DFT-r2SCAN run on Ca2Rh4ZnGe3 (P-4m2) finished: hull distance = 11 meV/atom, cohesive energy of the solid = 4.67 eV per atom, Fermi-level density of states = 0.38 per eV per atom, γ_bare = 9.0 mJ/(mol K²), crystallographic density D_x = 7.27 g cm⁻³
DFT-r2SCAN run on ScZrPd (P4mm, tetragonal) finished: hull distance = 52 meV/atom, cohesive energy of the solid = 5.16 eV per atom, Fermi-level density of states = 0.73 per eV per atom, γ_bare = 5.19 mJ/(mol K²), crystallographic density D_x = 6.73 g cm⁻³